Calculated properties

PBEsol run on ScGe (space group P21/m) finished: volume of the unit cell (4 atoms) = 74.29 Å³
r²SCAN run on Ga (space group R-3m) finished: unit-cell volume (hexagonal axes, 36 atoms) = 780.1 Å³
PBEsol run on zinc-blende indium(III) antimonide finished: unit cell volume (Z = 4) = 274.3 Å³
r²SCAN run on GaLuO3 (space group P63cm) finished: cell volume = 357.0 Å³, number of formula units Z = 6
PET-OMat-S (machine-learned potential) run on CdMgSe2 (space group Cm) finished: unit-cell volume (16 atoms) = 453.8 Å³
r²SCAN run on As3Fr8Pd4Sb (space group Imm2) finished: unit cell volume = 1276 Å³, number of formula units Z = 2
PET-MAD-S 1.6 (machine-learned potential) run on HfI12WZr2 (space group R-3m) finished: unit cell volume (hexagonal axes, Z = 3) = 2193 Å³
r2SCAN+rVV10 run on HfLaO5Sb (space group P-4) finished: unit cell volume = 922.2 Å³, number of formula units Z = 8
HSE06 run on AgSbTe (space group C2/m) finished: conventional cell volume (12 atoms) = 357.7 Å³
PBEsol+D3(BJ) run on AlAsInSb (space group R3m) finished: unit cell volume (hexagonal axes) = 331.4 Å³, number of formula units Z = 3
r²SCAN run on Ag2SnZr (space group P4/mmm) finished: unit cell volume = 80.12 Å³, number of atoms in the cell = 4
r²SCAN run on Zr2CoRhAs2 (space group Pm) finished: unit-cell volume (24 atoms) = 420.2 Å³, volume per atom = 17.51 Å³